DFT results

Cs$_{2}$KGaAs$_{2}$ (Ibam, #72) | r²SCAN+rVV10 | electron mass (along a) 0.17 m_e | electron mass (along c) 0.19 m_e | electron mass (along b) 0.23 m_e
Sr$_{2}$CdZrS$_{5}$ (Cmc2$_{1}$, #36) | DFT (r2SCAN) | electron mass (along a) 0.27 m_e | electron mass (along c) 1.6 m_e | electron mass (along b) 12 m_e
K2SnAs2S6 (P-3) | r²SCAN+rVV10 | electron mass (in the ab plane) 0.42 m_e | electron mass (along c) 1.1 m_e
Ba2SrSi6O12N2 (P-3) | DFT (r2SCAN) | electron mass (in the ab plane) 0.51 m_e | electron mass (along c) 0.49 m_e
ZnMn$_{3}$O$_{7}$ (R$\bar{3}$, #148) | r²SCAN+U | electron mass (in the ab plane) 1.7 m_e | electron mass (along c) 2.2 m_e
Ba$_{2}$LaWO$_{6}$ (C2/m, #12) | r²SCAN+U | electron mass (at 3° from the normal to the bc plane) 0.66 m_e | electron mass (at 3° from c) 1.3 m_e | electron mass (along b) 1.3 m_e
Zn$_{3}$In$_{2}$O$_{6}$ (P1, #1) | DFT (r2SCAN) | electron mass (at 3° from the normal to the ab plane) 0.22 m_e | electron mass (across that direction) 0.20 m_e
Sr$_{2}$LaInSe$_{4}$ (P2/m, #10) | r²SCAN+rVV10 | electron mass (along [101]) 0.37 m_e | electron mass (along b) 0.37 m_e | electron mass (at 2° from [10−1]) 4.0 m_e
K2EuNb5O15 (Pbam) | DFT (r2SCAN) | electron mass (along c) 9.5 m_e
BaCa$_{2}$F$_{6}$ (C2/m, #12) | DFT (r2SCAN) | electron mass (at 2° from a) 0.60 m_e | electron mass (along b) 0.62 m_e | electron mass (at 2° from the normal to the ab plane) 0.64 m_e
CrV$_{2}$O$_{6}$ (P$\bar{1}$, #2) | r²SCAN+U | electron mass (at 4° from c) 2.4 m_e | electron mass (at 8° from a) 7.2 m_e
RbHg$_{3}$Br$_{7}$ (C2/m, #12) | r²SCAN+rVV10 | electron mass (at 14° from [10−1]) 0.22 m_e | electron mass (along b) 0.65 m_e | electron mass (at 4° from [101]) 0.85 m_e
C$_{12}$H$_{20}$Si$_{2}$ (C222$_{1}$, #20) | r²SCAN+rVV10 | electron mass (along c) 2.5 m_e | electron mass (along b) 2.6 m_e | electron mass (along a) 4.1 m_e
Tl2CeF6 (Immm, No. 71) | DFT (r2SCAN) | electron mass (along a) 7.9 m_e
CsCe$_{2}$AgS$_{5}$ (I4/mcm, #140) | r²SCAN+rVV10 | electron mass (in the ab plane) 12 m_e
C5H9ClN6O2 (P21) | r²SCAN+rVV10 | electron mass (at 18° from [10−1]) 2.4 m_e | electron mass (along [101]) 14 m_e | electron mass (along b) 20 m_e
In$_{5}$GaS$_{6}$ (P2$_{1}$/m, #11) | DFT (r2SCAN) | electron mass (along b) 0.28 m_e | electron mass (at 6° from c) 0.35 m_e | electron mass (at 6° from the normal to the bc plane) 0.67 m_e
YCmSe$_{3}$ (Cmcm, #63) | r²SCAN+rVV10 | electron mass (along a) 0.38 m_e | electron mass (along c) 0.79 m_e | electron mass (along b) 0.97 m_e
RbK2LuV2O8 (#164) | DFT (r2SCAN) | electron mass (in the ab plane) 1.5 m_e | electron mass (along c) 3.5 m_e
NiReF$_{6}$ (R$\bar{3}$, #148) | r²SCAN+U | electron mass (in the ab plane) 7.4 m_e | electron mass (along c) 17 m_e
C$_{13}$H$_{11}$BrO$_{5}$ (P$\bar{1}$, #2) | r²SCAN+rVV10 | electron mass (at 6° from the normal to the ac plane) 1.2 m_e | electron mass (at 6° from [101]) 5.6 m_e | electron mass (at 23° from a) 23 m_e
Rb2Sc2PaSe6 (C2/m) | r²SCAN+rVV10 | electron mass (at 6° from a) 1.1 m_e | electron mass (along b) 1.5 m_e | electron mass (at 6° from the normal to the ab plane) 2.1 m_e
Ba$_{3}$W$_{2}$O$_{9}$ (R$\bar{3}$c, #167) | DFT (r2SCAN) | electron mass (in the ab plane) 7.4 m_e | electron mass (along c) 1.9 m_e
CeBr$_{3}$Cl (C2/m, #12) | r²SCAN+rVV10 | electron mass (along b) 29 m_e
C$_{15}$H$_{17}$N$_{3}$O$_{4}$ (P$\bar{1}$, #2) | r²SCAN+rVV10 | electron mass (along a) 4.4 m_e
FrGaO$_{2}$ (Ima2, #46) | DFT (r2SCAN) | electron mass (along a) 0.28 m_e | electron mass (along b) 0.29 m_e | electron mass (along c) 0.29 m_e
NiCrO3 (P-1) | r²SCAN+U | electron mass (at 13° from c) 2.5 m_e | electron mass (at 10° from the normal to the ac plane) 10 m_e | electron mass (at 28° from [101]) 14 m_e
AuP (Imma) | DFT (r2SCAN) | electron mass (along b) 0.18 m_e | electron mass (along a) 0.18 m_e | electron mass (along c) 0.48 m_e
ordered In$_{0.5}$Al$_{0.5}$Sb (P$\bar{4}$m2, #115) | r²SCAN+rVV10 | electron mass (in the ab plane) 0.15 m_e | electron mass (along c) 0.15 m_e
C$_{24}$H$_{26}$N$_{4}$O$_{14}$ (P$\bar{1}$, #2) | r²SCAN+rVV10 | electron mass (at 7° from b) 4.5 m_e | electron mass (at 18° from c) 30 m_e
AuS$_{2}$Br (C222$_{1}$, #20) | r²SCAN+rVV10 | electron mass (along a) 0.39 m_e | electron mass (along c) 0.81 m_e | electron mass (along b) 0.82 m_e
K$_{3}$AuSe$_{2}$ (R$\bar{3}$c, #167) | r²SCAN+rVV10 | electron mass (in the ab plane) 0.89 m_e | electron mass (along c) 0.21 m_e